- Zr4TaAl in Amm2: DFT-r2SCAN mean distance from Zr to its 8 nearest neighbours 3.069 Å